K2LiScH6 (space group Fm-3m) | PBE | net magnetic moment per formula unit 0.00 μB